Calculated properties

orthorhombic samarium chromite; r2SCAN+U shifted to the HSE06 gap; real part of the refractive index for E ∥ a at 589 nm 2.18; refractive index n_b at 589 nm 2.15; refractive index for 589 nm light polarised parallel to the c-axis 2.17
interface of In0.125Al0.875As0.5P0.5 with GaAs on a (001) GaAs substrate; HSE06 with spin–orbit coupling; conduction band lineup (GaAs measured from In0.125Al0.875As0.5P0.5) 0.033 eV; valence band lineup (In0.125Al0.875As0.5P0.5 measured from GaAs) -0.681 eV; calculated bandgap of In0.125Al0.875As0.5P0.5 1.953 eV; calculated bandgap of GaAs 1.304 eV
Bi2O2Se (I4/mmm), +4.5% shear strain between [001] and [110]; r²SCAN; lowest zone-center optical phonon frequency (negative if imaginary) 24.26 cm-1
BaLaNO (Pmc21); r²SCAN; dE_g/dP 36.3 meV/GPa; calculated band gap volume deformation potential -1.83 eV; modulus of hydrostatic compression 50.5 GPa
Mg5P8 (C2/m); HSE; calculated direct band gap 1.35 eV
Co2Ga3Mn (P4/mmm); r²SCAN; ΔH_f -0.2 eV atom⁻¹
Mn8O29Sr16 (P1); r2SCAN+U; energy above the hull (EAH) 0.0 meV atom⁻¹; crystallographic density D_x 5.23 g/cm³
Cs2POF5 (I4mm); SevenNet-l3i5 (machine-learned potential); volume per atom 21 Å3/atom
W (110) in contact with Ta2O5 (111); r2SCAN+rVV10 (remark: this method failed a lab check: a work of adhesion's change between two substrates); work of interfacial separation per unit area 1.81 J/m2; W_adh (upper limit 2 × metal surface energy) 1.81 J/m2; Young's contact angle 122 °
B5Ir2Mo2Pt (Imm2); r²SCAN; bulk modulus B_0 295 GPa
Hf6MgRh5 (Immm); r²SCAN; real permittivity ε′ at 633 nm -2.2; imaginary part of the relative permittivity at 633 nm 13
inverse Heusler CoFe2Ga, transition: Curie; r2SCAN linear response, Monte Carlo; T_C from linear-response J_ij 1257 K